Calculated properties

[r2SCAN+SOC] LaCuIrGe2 [I-4m2]: energy of formation = -0.64 eV per atom
[HSE06] Cs3 Po2 Rb1 [P-4m2]: computed least direct gap = 2.16 eV, computed band gap with spin-orbit coupling = 1.55 eV, computed least direct gap with spin-orbit coupling = 1.57 eV
[r2SCAN] Ca2 Y1 Zn6 [P6/mmm]: electrons per atom (filled shells, Y 4d) = 2.6, band centre from the Fermi level (filled shells, Y 4d) = -1.91 eV, electrons per atom (filled shells, Zn 3d) = 10, band centre from the Fermi level (filled shells, Zn 3d) = -7.29 eV
[HSE06 + SOC] CdSc2S4 [Fd-3m], electrons: highest power factor over relaxation time (300 K) = 2.2 ×10¹⁰ W/(m K² s), highest power factor over relaxation time (600 K) = 5.9 ×10¹⁰ W/(m K² s), highest power factor over relaxation time (900 K) = 11 ×10¹⁰ W/(m K² s)
[SevenNet-l3i5 (machine-learned potential)] HfTaNbC3 [I4mm]: lowest optical phonon at the zone centre (negative if imaginary) = 108.4 cm⁻¹
[r2SCAN+U] ferroferric oxide (Fe3O4) [P2/m]: density = 5.01 g/cm³, energy above competing phases = 33 meV/atom [lab value: Fe3O4 (magnetite, inverse spinel, Fd-3m): density = 5.18 g/cm³]
[r2SCAN] Ga1 In2 Mg4 [Cmcm]: states at the Fermi level = 0.38 per eV per atom
[HSE06] Bi1 Co2 F8 Na1 [Cmmm]: computed band gap = 4.90 eV
[PBEsol] Ag2CuAl2 [I4/mmm] (remark: without LO-TO splitting): top optical phonon = 301 cm⁻¹
[PET-OMAD-S (machine-learned potential)] Al3 As4 In4 Sb3 [R3m] (remark: without LO-TO splitting): top optical phonon = 350 cm⁻¹
[r2SCAN] Al1 In1 O1 Y4 [Cmcm]: quadrupole coupling size (Al) = 2.63 MHz, highest NQR line (Al) = 0.783 MHz, field gradient Vzz (O) = 4.08 ×10²¹ V/m², field gradient's asymmetry (O) = 0.00, quadrupole coupling size (O) = 2.53 MHz, highest NQR line (O) = 0.758 MHz
[r2SCAN+rVV10 shifted to the HSE06 gap] As1 S3 Sr1 [P1]: refractive index at 589 nm (at 22° from a) = 2.28, refractive index at 589 nm (at 41° from b) = 2.46, refractive index at 589 nm (nearly perpendicular to the ab plane) = 2.52
[r2SCAN] Al4 Pu1 [Imma]: shear modulus = 59.3 GPa, Young's modulus = 142 GPa, Poisson ratio = 0.20, density = 6.22 g/cm³, hydrostatic bulk modulus = 77.5 GPa, universal anisotropy index = 0.20 [lab value: density = 6.02 g/cm³ (UAl4 type, X-ray)]
[r2SCAN+rVV10] Ba1 Ca1 Sb2 Zn1 [Cmc21]: gap slope with pressure = -58.1 meV/GPa, computed gap slope with log volume = 2.33 eV, computed least direct gap slope with log volume = 2.57 eV, hydrostatic bulk modulus = 40.0 GPa
[r2SCAN+rVV10] spinel Yb2CdSe4: nearest neighbours (Cd–Se) = 2.64 Å, nearest neighbours (Yb–Se) = 2.82 Å
[HSE06] O-In glass (40 at.% In, balance O), substitutional platinum impurity at the indium site (Pt_In), ⟨…⟩ over sites (remark: this method missed its lab check; a learned potential made the glass): vertical level above valence band (charge 0 to +1) = 0.70 eV, vertical level below conduction band (charge 0 to +1) = 1.42 eV, vertical level above valence band (charge -1 to 0) = 0.92 eV, vertical level below conduction band (charge -1 to 0) = 1.20 eV
[r2SCAN] Ag4 Cu1 Mg3 [I4/mmm]: states at the Fermi level per eV per atom of its element (Cu 3d) = 0.077, states at the Fermi level per eV per atom of its element (Ag 4d) = 0.030
[r2SCAN+U] CrTi3Sn2(PO4)6 [R3]: mean Bader basin volume (Cr) = 7.8 Å³, mean Bader basin volume (Ti) = 7.2 Å³, mean Bader basin volume (Sn) = 23.8 Å³, mean Bader basin volume (P) = 2.8 Å³, mean Bader basin volume (O) = 15.6 Å³
[r2SCAN+rVV10 shifted to the HSE06 gap] Br6 K1 Os1 [C2/c]: refractive index at long wavelengths = 2.44, electronic permittivity = 5.95, refractive index at 589 nm = 2.85, birefringence at long wavelengths = 0.182, birefringence at 589 nm = 0.382, onset of direct absorption at 1 per μm = 1.67 eV
[AM05] InAl3PSb3 [R3m]: computed band gap = 0.28 eV
[r2SCAN] Ca2 Cu1 Si1 [P21/m]: elastic constant (C46) = 0.3 GPa
[a hydrogen-like model (on r2SCAN+rVV10's band mass)] As4 Ge1 Se7 [P-3m1], arsenic-on-germanium antisite defect (As_Ge) (remark: a hydrogen-like estimate): defect's donor level, below the conduction-band bottom = 0.00 eV, defect's deepest level, from the nearer band edge = 0.00 eV
[r2SCAN] Nb6MnIn [Pm-3]: interband ε2 (3 eV) = 15, interband ε2 (5 eV) = 10
[PBEsol] (110) Cr1 Mn1 V2 surface [Fm-3m], 8.1-Å-thick slab: surface energy = 3.39 J/m²